Calculated properties

crystal & symmetry & method & remark & E$_a$(H$_2$O(g) dissociative adsorption, RPBE) [eV] & dissociation barrier of adsorbed H$_2$O (RPBE) [eV] & RPBE transition-state energy for H$_2$O dissociation [eV] \\
\hline
hexagonal Li$_2$CuP(0001) surface & P6$_3$/mmc, #194 & RPBE & on (0001), O next to Li, H to Li and P & 0.16 & 0.57 & 0.16 \\